DFT results

Mo3GeSi5 (Cm, No. 8) | DFT-PBEsol | volume of the unit cell: 244.1 Å³ | number of formula units Z: 2
fluorite-type scandium(II) hydride (Fm-3m, No. 225) | DFT-PBEsol | cell volume: 105.7 Å³ | number of formula units Z: 4
HfZrN2 (Pmmn, No. 59) | DFT-PBEsol | cell volume V: 92.82 Å³ | number of formula units Z: 2
C8H12Cl2CuN6 (P21/c, No. 14) | r²SCAN+rVV10 | unit-cell volume: 612.5 Å³ | number of atoms in the cell: 58 | volume per atom: 10.56 Å³
HgTaO3 (P41212, No. 92) | DFT-PBEsol | unit cell volume (40 atoms): 595.2 Å³
Be4B6O12S (P63mc, No. 186) | DFT-r2SCAN | cell volume: 414.5 Å³ | number of formula units Z: 2
carbon (R-3m, No. 166) | DFT (LDA) | conventional cell volume (hexagonal axes): 106.4 Å³ | number of atoms in the cell: 12
SiTeS (I212121, No. 24) | B3LYP | volume of the conventional unit cell (12 atoms): 371.4 Å³
TlBaScCl6 (P-31c, No. 163) | r²SCAN+rVV10 | unit cell volume (Z = 2): 568.3 Å³
LuAuOS (Cmme, No. 67) | SevenNet-0 (machine-learned potential) | unit cell volume (Z = 4): 273.4 Å³ | volume per atom: 17.09 Å³
PdIn2 (Fm-3m, No. 225) | r²SCAN-L | volume of the unit cell: 267.8 Å³ | number of atoms in the cell: 12
LaYV2O8 (I-4m2) | DFT-r2SCAN | unit-cell volume (24 atoms): 342.0 Å³ | volume per atom: 14.25 Å³
manganese gallium nitride (Pm-3m, No. 221) | DFT-PBE | volume of the unit cell (Z = 1): 53.69 Å³
HfMoO5 (C2/c, No. 15) | DFT-HSE06 | volume of the unit cell: 481.0 Å³ | number of formula units Z: 4
CdZnO2 (Pmc21) | DFT-r2SCAN | cell volume V: 110.9 Å³ | number of formula units Z: 2 | volume per atom: 13.86 Å³
NiAs-type IrSn (P63/mmc, No. 194) | DFT-r2SCAN | cell volume V (4 atoms): 77.98 Å³
As2O5 (C2/c) | r²SCAN+rVV10 | unit cell volume: 301.6 Å³ | number of formula units Z: 4
PbZnSe2 (Pmn21, No. 31) | DFT-r2SCAN | unit-cell volume (Z = 2): 227.7 Å³
NiBi2PbO6 (R3) | PBEsol+U | unit-cell volume (hexagonal axes, 30 atoms): 415.4 Å³ | volume per atom: 13.85 Å³
BaSrAg2Sb2 (P-3m1, No. 164) | PET-MAD-S 1.6 (machine-learned potential) | cell volume (6 atoms): 180.7 Å³ | volume per atom: 30.12 Å³
Cs3LiCr2Br9 (P-3m1, No. 164) | r²SCAN+U+rVV10 | cell volume: 444.4 Å³ | number of formula units Z: 1 | volume per atom: 29.63 Å³
Pr2NiMnO6 (P21/c) | r²SCAN+U | unit cell volume (Z = 2): 231.2 Å³
Pb6S2SeTe3 (C2/m, No. 12) | PET-MAD-S 1.6 (machine-learned potential) | cell volume: 751.2 Å³ | number of atoms in the cell: 24
LuYCl6 (R3, No. 146) | r²SCAN0 | unit cell volume (hexagonal axes, 24 atoms): 748.6 Å³